Q: What does GFN1-xTB (tight binding) give for GaAl2P3 [Imm2]?
A: The unit cell volume is 261.0 Å³ and the number of formula units Z is 2.

Q: What does r2SCAN give for WO3 [P4/nmm]?
A: The unit-cell volume is 111.5 Å³ and the number of formula units Z is 2.

Task: estimate the SevenNet-l3i5 (machine-learned potential) result for rhombohedral Zr6O3N [R3, No. 146].
Answer: conventional cell volume (hexagonal axes, 30 atoms) 433.5 Å³

Q: What does MACE-MPA-0 (machine-learned potential) give for rhombohedral Na2CsAs [R3m, No. 160]?
A: The volume of the conventional unit cell (hexagonal axes, Z = 3) is 446.0 Å³.

Q: What does rSCAN give for tetragonal AuB [P4/nmm, No. 129]?
A: The unit-cell volume is 50.07 Å³, the number of atoms in the cell is 4 and the volume per atom is 12.52 Å³.

Task: estimate the rev-vdW-DF2 result for CoI2 [P-3m1].
Answer: unit cell volume 80.11 Å³ and number of formula units Z 1

Task: estimate the CHGNet 0.3.0 (machine-learned potential) result for Co6HfZr2Si6 [C2/m].
Answer: unit cell volume 404.2 Å³, number of atoms in the cell 30 and volume per atom 13.47 Å³

Q: What does r2SCAN+D4 give for InN?
A: The unit cell volume is 62.07 Å³ and the number of atoms in the cell is 4.

Task: estimate the HSEsol result for K2NaInAs2 [Ibam].
Answer: conventional cell volume 687.1 Å³ and number of atoms in the cell 24

Task: estimate the SG4 result for tetragonal Cu3Nb [P4/mmm, No. 123].
Answer: unit-cell volume 51.92 Å³ and number of atoms in the cell 4

Q: What does r2SCAN give for orthorhombic CuSr2SO2 [Immm, No. 71]?
A: The conventional cell volume (Z = 2) is 215.9 Å³.

Task: estimate the HSE06 result for rhombohedral VTiO3 [R3c, No. 161].
Answer: unit-cell volume (hexagonal axes) 308.4 Å³ and number of formula units Z 6

Task: estimate the r2SCAN result for HfTi3AlN3 [P-6m2].
Answer: unit-cell volume 190.6 Å³ and number of formula units Z 2

Q: What does LDA give for hexagonal SrSe [P6_3/mmc, No. 194]?
A: The unit cell volume is 117.2 Å³, the number of atoms in the cell is 4 and the volume per atom is 29.30 Å³.

Q: What does PBEsol give for monoclinic Nb6C5?
A: The cell volume V (22 atoms) is 262.6 Å³.

Task: estimate the revPBE+D3 result for orthorhombic EuF3.
Answer: cell volume V (Z = 4) 211.4 Å³